Simulation summary

Be₂FeAlO₄ (P3̄m1) / r²SCAN+U / density 4.04 g cm⁻³ / energy above the lowest-energy combination of other phases 113 meV per atom / total density of states (TDOS) at E_F 0.03 per eV per atom